Simulation summary

crystal & space group & theory & remark & result \\
\hline
La3FeO6 & Cmc21 & r2SCAN+U & - & unit cell volume (Z = 4) 635.6 Å³ \\
tetragonal WFe$_{3}$Co$_{8}$Ga$_{4}$ & P4/mmm & r2SCAN & - & unit cell volume 189.9 Å³; number of atoms in the cell 16 \\
cubic AuGeTe & P2$_{1}$3 & r2SCAN+rVV10 & - & unit cell volume 278.4 Å³; number of atoms in the cell 12 \\
Cu2ZrSi & Fm-3m & PBE & - & unit cell volume (Z = 4) 235.2 Å³ \\
orthorhombic NaSrZnAs & Imm2 & r2SCAN+D4 & - & unit cell volume (8 atoms) 198.9 Å³ \\
β-manganese(IV) oxide & - & r2SCAN+rVV10 & - & unit cell volume (6 atoms) 54.60 Å³; volume per atom 9.100 Å³ \\
tetragonal AlPO$_{4}$ (aluminium orthophosphate) & I$\bar{4}$ & LDA & - & unit cell volume (Z = 2) 160.7 Å³; volume per atom 13.39 Å³ \\
tetragonal MgRh$_{4}$Ge$_{6}$ & I$\bar{4}$2m & r2SCAN & - & unit cell volume 375.2 Å³; number of formula units Z 2 \\
NaBiTi2O6 & C2/m & r2SCAN & - & unit cell volume (Z = 2) 305.7 Å³ \\
trigonal HfWC & P3m1 & r2SCAN & - & unit cell volume 41.93 Å³; number of atoms in the cell 3 \\
rhombohedral BaB$_{2}$HfO$_{6}$ & R$\bar{3}$ & PBEsol & - & unit cell volume (hexagonal axes) 386.1 Å³; number of formula units Z 3 \\
CaPrCo2O6 & R32 & r2SCAN & - & unit cell volume (hexagonal axes) 320.4 Å³; number of formula units Z 3 \\
trigonal Ba$_{12}$La$_{7}$ScTi$_{8}$Nb$_{8}$O$_{60}$ & P3m1 & r2SCAN & - & unit cell volume 1289 Å³; number of formula units Z 1 \\
RbYbS2 & R-3m & r2SCAN+rVV10 & - & unit cell volume (hexagonal axes) 315.5 Å³; number of atoms in the cell 12 \\
cubic LiPtBi & F$\bar{4}$3m & r2SCAN+rVV10 & - & unit cell volume 250.2 Å³; number of atoms in the cell 12 \\
orthorhombic LaAg$_{3}$Au & Imm2 & mBEEF & - & unit cell volume (Z = 2) 217.5 Å³ \\
hexagonal MnNb$_{3}$S$_{6}$ & P6$_{3}$22 & r2SCAN & - & unit cell volume 369.0 Å³; number of atoms in the cell 20; volume per atom 18.45 Å³ \\
cubic Ti$_{4}$Mn$_{16}$Al$_{3}$Ga & P$\bar{4}$3m & PET-OMat-S (machine-learned potential) & - & unit cell volume 296.7 Å³; number of formula units Z 1; volume per atom 12.36 Å³ \\
spinel CdCr2O4 & Fd-3m & r2SCAN & - & unit cell volume (56 atoms) 638.4 Å³ \\
hexagonal Re$_{6}$CN & P$\bar{6}$m2 & r2SCAN & - & unit cell volume (Z = 1) 98.24 Å³ \\
Ca8CoPt & Fm-3m & LDA & - & unit cell volume 1274 Å³; number of atoms in the cell 40 \\
tetragonal BaLa$_{2}$FeS$_{5}$ & I4/mcm & r2SCAN & - & unit cell volume 867.2 Å³; number of formula units Z 4; volume per atom 24.09 Å³ \\
cubic Sr$_{2}$FeI$_{6}$ & Fm$\bar{3}$m & LDA & - & unit cell volume 1136 Å³; number of atoms in the cell 36 \\
hexagonal MnWC$_{2}$ & P6$_{3}$/mmc & PBEsol & - & unit cell volume 73.41 Å³; number of atoms in the cell 8 \\
orthorhombic Fe$_{3}$Pt$_{3}$Pd$_{2}$Ni$_{4}$ & Pmm2 & PBE & - & unit cell volume 159.0 Å³; number of formula units Z 1 \\
orthorhombic LiPdS & Cmme & r2SCAN & - & unit cell volume 201.0 Å³; number of formula units Z 4 \\
cubic ZrIrBi & F$\bar{4}$3m & r2SCAN+D4 & - & unit cell volume (Z = 4) 265.6 Å³; volume per atom 22.13 Å³ \\
Cs2Pt3CdTl4 & P63/mmc & r2SCAN & - & unit cell volume (Z = 2) 607.0 Å³ \\
hexagonal NaLiS$_{2}$ & P6$_{3}$/mmc & MACE-MPA-0 (machine-learned potential) & - & unit cell volume 157.7 Å³; number of formula units Z 2 \\
spinel Y2CdSe4 & Fd-3m & PBEsol & - & unit cell volume 1569 Å³; number of atoms in the cell 56 \\
rhombohedral Na$_{2}$MnSnCl$_{6}$ & R3 & HSE06 & - & unit cell volume (hexagonal axes, Z = 3) 777.2 Å³ \\
TiPd2Ag4 & C2/m & EAM (force field) & doubtful: it relaxed to a cell whose proportions differ from the given one's by over 8% & unit cell volume 230.6 Å³; number of atoms in the cell 14; volume per atom 16.47 Å³ \\